Calculated properties

La2GaFeO6 in R-3 was studied in DFT-PBEsol (remark: not the ground state), where its volume of the unit cell (hexagonal axes, 30 atoms) equals 355.2 Å³.